DFT results

Crystal, Symmetry, Case, Theory, Remark, Result
CoV3O8, P1, -, r2SCAN+U, -, mean Bader charge on cobalt atoms 1.50 e; mean Bader charge on vanadium atoms 2.28 e; mean Bader charge on oxygen atoms -1.04 e
Mg₂ZnSe₂Te, #119, in the unit cell of Cd₂ZnSe₂Te, PET-OMat-S (machine-learned potential), -, lowest zone-center optical phonon frequency (negative if imaginary) 52.42 cm^-1
Pd₅Pt₄Si₄, #87, -, DFT-r2SCAN, -, DOS(E_F) (with SOC) 0.24 per eV per atom
YSi₂(101̄0) (P6/mmm) contact to As₂Se₃(010) (P2₁/c), -, -, r2SCAN+rVV10 with HSE06 band edges, this method failed a lab check: a barrier's change between two metals on one substrate, Schottky barrier to the conduction band 0.84 eV; Schottky barrier to the valence band 1.13 eV
FeSnSbO6, P42nm, -, r2SCAN+U, -, net magnetization 0.00 Bohr magnetons per atom
Mg₄ZnS₄Te, #82, -, MACE-MPA-0 (machine-learned potential), -, lowest zone-center optical phonon frequency (negative if imaginary) 82.04 cm^-1
MgV4O8, C2, -, r2SCAN+U, -, energy above the ground-state hull 83 meV per atom; ρ 4.06 g/cm³
2H delafossite AuAlO₂, -, 300 K, DFT-r2SCAN, -, cutoff frequency for 50% of the phonon heat transport 110 cm^-1; cutoff frequency for 90% of the phonon heat transport 356 cm^-1
Zr₁₅MoO₃₂, #1, -, DFT-HSE06, -, calculated E_gap 3.25 eV
PbCrPa₂O₈, #65, -, DFT-r2SCAN, -, bulk modulus B 154 GPa
amorphous As46Si21Se33, -, -, r2SCAN+rVV10, a learned potential made the glass, high-frequency relative permittivity (ε_∞) 7.87; static dielectric constant ε_0 9.92
cubic diamond (C), -, Ge_C–Al_C pair, DFT-r2SCAN, -, pairing energy for (Al_C-Ge_C)⁺ from Al_C⁺ + Ge_C⁰ (isolated defects minus complex) 1.22 eV; pairing energy for (Al_C-Ge_C)⁰ from Al_C⁰ + Ge_C⁰ (isolated defects minus complex) -0.93 eV; pairing energy for (Al_C-Ge_C)⁻ from Al_C⁻ + Ge_C⁰ (isolated defects minus complex) -3.01 eV
Mg₉In₂Al, #123, "neutral Alᵢ, 48 atoms per supercell, pure elements as reference", r2SCAN+SOC, doubtful: it includes the strain energy of another functional's geometry, ΔE_f 1.53 eV
SmNiAs, #187, -, DFT-r2SCAN, -, 400–700 nm absorption cross section per volume of a sphere in water in the small-particle limit 19 μm²/μm³; 700–1350 nm absorption cross section per volume of a sphere in water in the small-particle limit 5.5 μm²/μm³
Ta₂MnB₂, #127, -, DFT-r2SCAN, -, net magnetization 0.00 Bohr magnetons per atom
Ag2CdGeO4, I-4, holes, HSE06 + SOC, -, "Seebeck coefficient (1e+18 cm⁻³ doping, 900 K) 237 μV K⁻¹; Seebeck coefficient (1e+19 cm⁻³ doping, 900 K) 475 μV K⁻¹; Seebeck coefficient (1e+20 cm⁻³ doping, 900 K) 288 μV K⁻¹; Seebeck coefficient (1e+21 cm⁻³ doping, 900 K) 120 μV K⁻¹"
Ba₄SeS₃, #10, 300 K, r2SCAN+rVV10, -, phonon thermal conductivity along the a axis 3.6 W/m·K; lattice thermal conductivity along the b axis 4.0 W/m·K; lattice thermal conductivity along the c axis 4.2 W/m·K
YCuSe₂, #12, "Yᵢ, under the most favorable growth conditions for the defect", r2SCAN with HSE06 band edges, further charges may be stable, "E_f(q = +3, E_F = E_VBM) 0.76 eV; E_f(q = +2, E_F = E_VBM) 1.58 eV; E_f(q = +1, E_F = E_VBM) 2.95 eV"
Y₄SbAsSe₂, #10, -, r2SCAN+rVV10, -, "ω_p 4.24 eV; v_F,rms 7.07 ×10⁵ m/s; ρλ 20.2 ×10⁻¹⁶ Ω m²; lowest plasma frequency ω_p 4.06 eV; largest principal plasma frequency 4.48 eV; product of resistivity and electron mean free path along the most favourable axis 18.6 ×10⁻¹⁶ Ω m²"
YAg₄In, #216, -, DFT-r2SCAN, -, average volume per atom 20.0 Å³/atom
Hg₆S₅Te, #5, -, DFT-PBEsol, -, formation energy per atom -0.18 eV per atom
Mn2NiAuN, P4/mmm, -, DFT-r2SCAN, -, electric field gradient V_zz at Mn -6.68 ×10²¹ V/m²; Mn-site field-gradient asymmetry parameter 0.19; abs(C_Q) for Mn 53.3 MHz; highest Mn NQR frequency 15.9 MHz; electric field gradient V_zz at Ni 1.39 ×10²¹ V/m²; Ni-site field-gradient asymmetry parameter 0.00
NbMn2, P63/mmc, -, DFT-r2SCAN, -, highest magnetic moment on any atom 3.00 μB; magnetisation μ_0M 0.00 T; abs((N_↑ − N_↓)/(N_↑ + N_↓)) at E_F 0.00 %
Hf3MoCu2, Cmmm, -, DFT-r2SCAN, 57% if the elements aren't told apart, proportion of the equilibrium particle surface occupied by the dominant facet type 32 %